r²SCAN+U run on cubic Fe₂O₃ (Ia3̄), iron–oxygen anti-site defect pair, charge: 0 (remark: ends as another defect, in which an exchanged atom lies far from the site that it was given) finished: formation energy of a close antisite pair = 8.84 eV